Simulation summary

compound  symmetry  theory  ΔHf [eV/atom]
ZrSn2O6  P42/mnm  DFT-r2SCAN  -2.45
Al1 Ga1 Ta2 V2  Cmcm  DFT-r2SCAN  -0.28